Compound & Space group & expt. & Method & Néel temperature [K] & Mean-field critical temperature [K] & Asymptotic Curie temperature [K] & Spin-wave bandwidth [meV] & Largest spin-wave velocity [km/s] & Minimum spin-wave velocity [km/s] \\
\hline
tavorite-type Fe(SO4)(OH) & C2/c & Fe(SO4)(OH) (phase not stated): Néel temperature 111 K (Mössbauer spectroscopy) & r²SCAN+U & 128 & 296 & -323 & 31 & 16 & 1.9 \\